DFT results

r²SCAN+U+rVV10 gives In2VBr5 (Fmm2) a convex hull distance ΔE$_{hull}$ of 180 meV atom⁻¹ and a mass per unit volume of 4.08 g/cm3. HSE06 gives CsCuAlF6 (Imma) a largest magnitude of the magnetisation integrated over one Cu-centred atomic sphere of 0.84 μ_B. r2SCAN predicts that La4RhAu3 (Pmm2) has an optical absorption per unit volume of a small spherical particle in water between 400 and 700 nm of 22 μm²/μm³ and an optical absorption per unit volume of a small spherical particle in water between 700 and 1350 nm of 7.1 μm²/μm³. r2SCAN gives Ti$_2$ZrS (#36) a net magnetic moment μ of 0.00 μB/atom.